Computed values

Q: What does PBEsol+DMFT give for GaFe2B2 [P2/m]?
A: The Sommerfeld parameter γ is 28.505 mJ/(mol K²).

Q: What does r2SCAN+rVV10, quasi-harmonic to first order, at constant pressure, with the electrons' part, if any give for SbSiTe3 [R-3]?
A: The r2SCAN isobaric heat capacity at 300 K is 118.5 J/(mol K).

Q: What does r²SCAN give for Pt4Ni3W [I4/mmm]?
A: The hull distance is 42 meV per atom, the atomization energy per atom is 5.75 eV/atom, the DOS(E_F) is 0.99 per eV per atom, the bare electronic specific heat coefficient γ is 18.72 mJ/(mol K²), the D_calc is 17.33 g/cm³ and the formation enthalpy with spin-orbit coupling is -0.162 eV/atom.

Q: What does a learned potential, quasi-harmonic to first order, at constant pressure, without any electrons' part, on a structure that the potential relaxed and DFT didn't give for AlZr4N2 [Cmcm]?
A: The heat capacity at constant pressure at 300 K by a learned potential is 148.4 J/(mol K).